When B substituting for Si in orthorhombic antiperovskite Sr3SiO is calculated with r2SCAN+rVV10 with HSE06 band edges, the (+/0) defect level above the top of the valence band is 0.05 eV, the (+/0) defect level below the bottom of the conduction band is 0.66 eV, the (0/-) defect level above the top of the valence band is 0.37 eV and the (0/-) defect level below the bottom of the conduction band is 0.33 eV.

When VPtGa in P6_3/mmc, hexagonal is calculated with optB88-vdW (remark: not the ground state; doubtful), the V/N is 15 A^3/atom.

When VFe2Ru in F-43m is calculated with r2SCAN + SOC, the orbital moment μL of V for spins parallel to the a axis is -0.023 μB and the orbital moment μL of Ru for spins parallel to the a axis is 0.025 μB.

We ran r2SCAN on Mg2Rh3Ga2 in C2/m, monoclinic and found that its ε2^inter(3 eV) is 9.3 and its ε2^inter(5 eV) is 6.3.

When CaIr2Al5 in Immm, orthorhombic is calculated with r2SCAN, the optical reflectivity R at 450 nm is 48 %, the optical reflectivity R at 550 nm is 50 %, the optical reflectivity R at 633 nm is 57 % and the optical reflectivity R at 650 nm is 59 %.

We ran r2SCAN on Y2CoAu in Amm2, orthorhombic and found that its N(EF) including spin-orbit coupling is 0.67 per eV per atom.

We ran PBEsol+DMFT on tetragonal CrB in I41/amd (at 5 GPa) and found that its max. long-lived d moment (PM state) is 0.170 μB, its max. d-shell μ_inst is 1.860 μB and its mass enhancement m*/m is 1.230.

When Sn substituting for In in Ca3InP3 in Pnma, orthorhombic is calculated with DD-RSH-CAM (remark: further charges may be stable), the (+/-) defect level above the top of the valence band is 1.46 eV and the (+/-) defect level below the bottom of the conduction band is 0.36 eV.

We ran HSE12s on Ca4Sc6O13 in I-43m, cubic and found that its ν_VRH is 0.367, its speed of sound (longitudinal, polycrystalline) is 6.525 km s⁻¹, its aggregate shear-wave velocity VS is 2.993 km s⁻¹ and its θD^el is 384.5 K.

We ran r2SCAN on CsGeTaS5 in P-1, triclinic (+2.4% biaxial strain parallel to (001)) and found that its calculated energy band gap is 1.5 eV. In the lab, unstrained CsGeTaS5 (triclinic) shows a band gap of 1.99 eV.

We ran PBEsol on the IrRh2CoAl4(10-10) surface in R-3m, rhombohedral (4.8 Å thick film) (remark: doubtful: this method may have relaxed the cell to another structure than the given one) and found that its density of states within about 0.2 eV of the Fermi energy is 0.578 states/eV per atom, its degree of spin polarisation around EF is -9.79 % and its maximum site-projected spin moment is 0.707 μB.

We ran r2SCAN+U on LiMgVO4 in I-4, tetragonal and found that its heat of formation is -2.6 eV/atom.

When Ti3Ir3SiGe2 in P-62m, hexagonal is calculated with r2SCAN, the V/N is 15 A^3/atom.

When Sc2AuGa3 in P3m1, trigonal is calculated with MACE-MPA-0 (machine-learned potential), the softest optical mode frequency at q = 0 (negative if unstable) is 85.90 cm-1.

When RbMgSb in P4/nmm, tetragonal (under an applied pressure of 0.5 GPa) is calculated with PET-MAD-S 1.6 (machine-learned potential), the V/N is 33 A^3/atom.

We ran r2SCAN on La3Al5O12 garnet and found that its distance to the convex hull is 70 meV atom⁻¹, its cohesive energy is 6.66 eV/atom and its mass per unit volume is 5.18 g cm⁻³.

When PrNdO2Cl2 in P4mm, tetragonal is calculated with r2SCAN, the Pr 5d orbital occupancy per atom is 1.3, the occupied Pr 5d band centre relative to the VBM is -1.95 eV, the Nd 5d orbital occupancy per atom is 1.2, the occupied Nd 5d band centre relative to the VBM is -1.94 eV, the O 2p orbital occupancy per atom is 4.8 and the occupied O 2p band centre relative to the VBM is -1.11 eV.

When Ca2InSn5 in Pbam, orthorhombic is calculated with r2SCAN, the partial DOS of Ca 3d states at EF per eV and Ca atom is 0.30, the partial DOS of In 5s states at EF per eV and In atom is 0.13, the partial DOS of In 5p states at EF per eV and In atom is 0.34, the partial DOS of Sn 5s states at EF per eV and Sn atom is 0.079 and the partial DOS of Sn 5p states at EF per eV and Sn atom is 0.40.

When Sr2CaAs2 in Ibam, orthorhombic (absolute temperature 300 K) is calculated with r2SCAN+rVV10, the median MFP of heat-carrying phonons is 5.5 nm, the median group speed of heat-conducting phonon modes is 1.9 km s⁻¹ and the median τ of heat-carrying phonons is 3.3 ps.

We ran r2SCAN+U on U2Pu3O10 in C2/m, monoclinic and found that its average QTAIM charge of U is 2.69 e, its average QTAIM charge of Pu is 2.47 e and its average QTAIM charge of O is -1.28 e.

We ran r2SCAN on AgAlSi3O8 in P-1, triclinic (absolute temperature 300 K) and found that its frequency at 50% cumulative lattice thermal conductivity is 198 cm-1 and its frequency at 90% cumulative lattice thermal conductivity is 575 cm-1.

When an O vacancy in pyrochlore Sc2Si2O7 in Fd-3m, cubic (on the 48f position with (x, y, z) = (0.43, 0.12, 0.12)) is calculated with r2SCAN with HSE06 band edges (remark: further charges may be stable), the number of unpaired electrons per defect of charge +2 is 0.00, the number of unpaired electrons per defect of charge +1 is 1 and the number of unpaired electrons per defect of charge 0 is 0.00.

We ran r2SCAN on Ca2ScIrO6 in P2_1/c, monoclinic and found that its partial DOS of Ca 3d states at EF per eV and Ca atom is 0.038, its partial DOS of Sc 3d states at EF per eV and Sc atom is 0.087, its partial DOS of Ir 5d states at EF per eV and Ir atom is 1.76 and its partial DOS of O 2p states at EF per eV and O atom is 0.20.

When the 119Sn Mössbauer parameters of SrCr2SnO6 in R3, rhombohedral is calculated with r2SCAN, the Sn Mössbauer shift δ (w.r.t. CaSnO3 or SnO2) is 0.41 mm/s, the quadrupole splitting (QS) at the Sn site is -0.46 mm/s, the main component Vzz of the EFG tensor at Sn is 5.50 ×10²¹ V/m² and the EFG asymmetry (Sn) is 0.00.